Calculated properties

We ran DFT (r2SCAN) on Mn1 Pd2 Sn4 (R-3m) and found that its energy above hull (E$_{hull}$) is 12 meV/atom, its E$_{coh}$ per atom is 3.79 eV/atom, its D(E$_{F}$) is 0.35 per eV per atom, its Sommerfeld parameter γ from the bare DOS at E$_{F}$ is 5.81 mJ/(mol K²), its calculated density is 8.15 g/cm3 and its energy of formation including the spin-orbit interaction is -0.294 eV/atom.
When B4 Hf1 Nb2 (Immm) is calculated with PBEsol+DMFT, the coefficient of the T-linear term in the electronic heat capacity is 2.681 mJ/(mol K²).
When B4 Dy1 Mn1 (Pbam) is calculated with DFT (r2SCAN), the energy above hull (E$_{hull}$) is 0.0 meV/atom, the D(E$_{F}$) is 0.25 per eV per atom, the Sommerfeld parameter γ from the bare DOS at E$_{F}$ is 3.60 mJ/(mol K²), the calculated density is 7.46 g/cm3 and the total mag. moment w/o 4f contribution is 0.00 μB per formula unit.
We ran DFT (r2SCAN) on Ca8 Pt2 Rh3 (Cmmm) and found that its energy above hull (E$_{hull}$) is 79 meV/atom, its E$_{coh}$ per atom is 3.92 eV/atom, its D(E$_{F}$) is 0.60 per eV per atom, its Sommerfeld parameter γ from the bare DOS at E$_{F}$ is 18.3 mJ/(mol K²), its calculated density is 5.17 g/cm3 and its energy of formation including the spin-orbit interaction is -0.486 eV/atom.